First-principles data

[DFT-r2SCAN] δ′-dititanium nitride, at 600 K: third- to second-order force ratio F_3/F_2 in percent at classical thermal displacements = 17, four-phonon scattering as a percentage of all scattering of heat-carrying phonons = 5, percentage of lattice thermal conductivity from wave-like tunnelling = 1
[r²SCAN+rVV10] C5H9Br3O2 (No. 11): electron density-of-states effective mass = 2.6 m_0, effective density of states for electrons at T = 300 K = 1.1e+20 cm^-3, energy separation to the next conduction band = 0.00 eV, m_h* = 3.7 m_0, hole density-of-states effective mass = 4.9 m_0, hole effective density of states (Nv) at 300 K = 2.7e+20 cm^-3
[r²SCAN+rVV10] Ta2VSe6 (No. 12): Ta 5d PDOS per atom integrated over occupied states = 3.7, V 3d PDOS per atom integrated over occupied states = 3.8, occupied V 3d band centre relative to E_F = -1.58 eV, Se 4p PDOS per atom integrated over occupied states = 4.4, occupied Se 4p band centre relative to E_F = -3.22 eV
[r²SCAN+rVV10] C28H18Eu2N4O16S2 (P-1): volume = 10.0 A^3/atom
[r²SCAN+U] Cd2Ni3O8 (No. 12): density ρ = 6.29 g/cc, formation energy with respect to competing phases = 35 meV/atom
[DFT (LDA)] 3R-silver gallium oxide: softest optical mode frequency at q = 0 (negative if unstable) = 88.45 cm⁻¹
[DFT-r2SCAN] CdHfN2 (No. 141), on the lattice of MgHfN2: softest optical mode frequency at q = 0 (negative if unstable) = 98.68 cm⁻¹
[DFT-r2SCAN] MnPd2Cu (No. 225): C11 = 182 GPa, C12 = 142 GPa, C44 = 97.0 GPa
[r²SCAN+rVV10 with HSE06 band edges] BaP4Te2 (Pnma), interstitial H, in the growth that favours it most (remark: further charges may be stable): defect formation energy of the +1 charge state for E_F at the valence band edge = 0.53 eV, defect formation energy of the 0 charge state for E_F at the valence band edge = 1.52 eV, defect formation energy of the -1 charge state for E_F at the valence band edge = 2.47 eV
[DFT-r2SCAN] Y2CoRhB2N2 (P-4m2): color coordinate L* = 68, CIELAB a* (+ red, − green) = 5, yellowness (b*) = 2, C* value in CIELAB color space = 6
[r²SCAN+rVV10 shifted to the HSE06 gap] C6H6CuN8O4 (No. 14): n_∞ = 1.68, optical dielectric constant = 2.82, 589 nm refractive index = 1.70, optical anisotropy Δn in the long-wavelength limit = 0.101, birefringence at 589 nm = 0.107, reciprocal dispersive power = 47
[DFT-r2SCAN] Mg14AgSn (No. 123): mean Bader basin volume V_Bader of Mg = 17.0 Å^3, mean Bader basin volume V_Bader of Ag = 57.6 Å^3, mean Bader basin volume V_Bader of Sn = 55.4 Å^3
[HSE06+D3] zinc chromate (ZnCrO4) (No. 63): calculated lowest direct bandgap = 3.54 eV, density ρ = 4.27 g/cc, formation energy with respect to competing phases = 82 meV/atom
[r²SCAN+U] InVSbO6 (No. 15): net spin moment = 0.11 μB/atom
[DFT-r2SCAN] Sc2WO6 (No. 136), (110)-oriented surface, outermost layer O, subsurface 2 O: surface energy σ = 1.04 J m-2
[r²SCAN+U] Rb2KNpF8 (No. 119): fully spin-polarised energy range at the top of the valence band = 1.02 eV, energy of the other spin channel's band edge above the conduction band minimum = 1.30 eV
[DFT-PBEsol] wolframite-type NiMoO4 (P2/c), Bi substituting for Mo, 1 in 8 (remark: not the ground state): substitution energy E_sub = 5.25 eV
[DFT-HSE06] ordered Ni2Sn0.5Si0.5O4 (No. 216), spins parallel: largest single-site spin moment (m_max) = 1.703 μB
[r²SCAN with spin–orbit coupling] La3WO6(BO3) (No. 173), holes (remark: The holes are so heavy that they may hop rather than move in bands, which the calculation assumes): 900 K Seebeck coefficient when doped to 1e+18 carriers per cubic centimeter = 853 uV/K, 900 K Seebeck coefficient when doped to 1e+19 carriers per cubic centimeter = 654 uV/K, 900 K Seebeck coefficient when doped to 1e+20 carriers per cubic centimeter = 456 uV/K, 900 K Seebeck coefficient when doped to 1e+21 carriers per cubic centimeter = 256 uV/K
[r²SCAN+rVV10] AuTe2Cl (Cmcm), (001) surface, ending in Te over AuCl: surface energy σ = 0.88 J m-2
[DFT-HSE06] Mo2ZnC (No. 166) (remark: doubtful: it includes the strain energy of another functional's geometry): ΔE_f = 0.05 eV per atom
[HSE06+D3] SiNH6F (No. 160): softest optical mode frequency at q = 0 (negative if unstable) = -243.4 cm⁻¹
[r²SCAN with HSE06 band edges] YTe on AlGaN2(0001) (remark: this method failed its lab check): n-type Schottky barrier height = 2.19 eV, p-type Schottky barrier height = 2.00 eV
[r²SCAN+rVV10] Cs2BeCrSe4 (No. 70): μ_Cr = 2.03 μB, μ_Se = -0.04 μB
[DFT-r2SCAN] FrBi(CO3)2 (C2/c): d_NN(C–O) = 1.24 Å, d_NN(Bi–O) = 2.33 Å, d_NN(Fr–O) = 3.09 Å
[r²SCAN with HSE06 band edges] Rb2Li14Pb3O14 (No. 71), V_{Pb} center, site 4i at 0 0 0.23, in the growth that favours it most: formation energy with the Fermi level at midgap = 5.49 eV
[DFT-r2SCAN] Tb6Al3Si (No. 140): volume = 25.8 A^3/atom
[DFT-HSE06] LiAgSc2Se2S2 (No. 166): net spin moment = 0.00 μB/atom
[DFT-r2SCAN] HoPtAl (No. 62): resistivity at 300 K with current parallel to a = 26 μΩ·cm, electrical resistivity along the b axis at 300 K = 26 μΩ·cm, ρ (I ∥ c) at 300 K = 51 μΩ·cm
[DFT-r2SCAN] barium tritelluride (BaTe3) (No. 113): G = 17 GPa, tensile modulus = 42 GPa
[AMSET (on r²SCAN's bands)] PbAl2S4 (No. 66): electron mobility in the photodiode = 6.1 cm2/V·s, mobility μ_p of holes in the photodiode material = 5.1 cm2/V·s
[DFT-r2SCAN] NbxCr1−xB2 (x = 0.5) (No. 191), random alloy: volume = 8.7 A^3/atom